DFT results

SnAu [Cmcm, no. 63] by DFT (PBEsol) -> density of electronic states g(E) within roughly 0.2 eV on either side of the Fermi level 0.456 states/eV per atom, average band velocity magnitude at E_F 10.06 10⁵ m/s, Drude plasma energy ħω_p averaged over directions 8.471 eV, product of resistivity and electron mean free path, averaged over directions 7.992 10⁻¹⁶ Ω m², energy relative to the P63/mmc phase 28.35 meV/atom
Ir3Mo [P6_3/mmc, no. 194] by TPSS -> density of electronic states g(E) within roughly 0.2 eV on either side of the Fermi level 0.599 states/eV per atom
Cu2Au [Immm], on the lattice of Pd2Au by HSE06 hybrid DFT -> density of electronic states g(E) within roughly 0.2 eV on either side of the Fermi level 0.240 states/eV per atom, average band velocity magnitude at E_F 11.79 10⁵ m/s
Pt3Hf2Ca [P4/mmm, no. 123] by r2SCAN meta-GGA -> density of electronic states g(E) within roughly 0.2 eV on either side of the Fermi level 0.545 states/eV per atom, Drude plasma energy ħω_p averaged over directions 5.157 eV, unscreened plasma energy in the basal plane 5.808 eV, intraband plasma frequency ω_p (E ∥ c) 3.506 eV, product of resistivity and electron mean free path, averaged over directions 11.63 10⁻¹⁶ Ω m², basal-plane resistivity scaling figure of merit (ρ_0λ) 9.607 10⁻¹⁶ Ω m²
AuLaSeTe [R-3m, no. 166] by optB88-vdW -> density of electronic states g(E) within roughly 0.2 eV on either side of the Fermi level 0.030 states/eV per atom
AlRh2Nb, thin film exposing the (110) face, about 8 Å thick, with Sn for the outermost Al by optB88-vdW -> density of electronic states g(E) within roughly 0.2 eV on either side of the Fermi level 0.748 states/eV per atom
NiTiGe [P-62m, no. 189], -1.6% biaxial strain in the (10-10) plane by r2SCAN meta-GGA -> density of electronic states g(E) within roughly 0.2 eV on either side of the Fermi level 0.556 states/eV per atom, E_strain 6.365 meV/atom, average in-plane normal stress (+ tensile, − compressive) -4.700 GPa
B20 AlPt [P2_13, no. 198], +1.2% uniaxial strain along [111] by TPSS -> density of electronic states g(E) within roughly 0.2 eV on either side of the Fermi level 0.212 states/eV per atom, E_strain 1.319 meV/atom, uniaxial stress (tension positive) 2.393 GPa
Rh2Al2Sn [P-3m1] by MS-PBEl -> density of electronic states g(E) within roughly 0.2 eV on either side of the Fermi level 0.423 states/eV per atom
Mo3Ti3Ge2Si [P-62m, no. 189] by DFT (PBEsol) -> density of electronic states g(E) within roughly 0.2 eV on either side of the Fermi level 0.832 states/eV per atom, modulus of rigidity (Hill average) 81.07 GPa, Young's modulus (Voigt–Reuss–Hill average) 212.7 GPa, C11 306.5 GPa, C12 156.6 GPa, C13 124.8 GPa
Ir2ZrSSe5 [Cm, no. 8], at 3 GPa by r²SCAN+rVV10 -> density of electronic states g(E) within roughly 0.2 eV on either side of the Fermi level 0.463 states/eV per atom
Mg2BaGe2, thin film exposing the (100) face, about 9 Å thick by DFT (PBEsol) -> density of electronic states g(E) within roughly 0.2 eV on either side of the Fermi level 0.311 states/eV per atom
GaCr2 [I4/mcm, no. 140] by vdW-DF3-opt2 -> density of electronic states g(E) within roughly 0.2 eV on either side of the Fermi level 1.056 states/eV per atom
PtNi5 [P-6m2], +1.5% biaxial strain in the (0001) plane, other dimensions held by r2SCAN meta-GGA -> density of electronic states g(E) within roughly 0.2 eV on either side of the Fermi level 1.375 states/eV per atom, spin polarisation near the Fermi level -77.12 %, max. atomic spin moment m_s 0.875 μ_B, E_strain 8.358 meV/atom, average in-plane normal stress (+ tensile, − compressive) 7.202 GPa
AlGa2Pd2 [P-3m1, no. 164], (0001) surface plane, 10.3 Å film by optPBE-vdW -> density of electronic states g(E) within roughly 0.2 eV on either side of the Fermi level 0.335 states/eV per atom
ZnSnBaSb2 [Cmc2_1, no. 36], at 3 GPa by HSE03 -> density of electronic states g(E) within roughly 0.2 eV on either side of the Fermi level 0.123 states/eV per atom